Simulation summary

hybrid DFT (HSE06) run on monoclinic Al4Ge3SiSe4 (Pm) finished: computed least direct gap = 1.51 eV, computed band gap with spin-orbit coupling = 1.43 eV
DFT (r2SCAN) run on rhombohedral scandium nickel antimonide Sc3Ni8Sb (R3m) finished: states at the Fermi level = 0.76 per eV per atom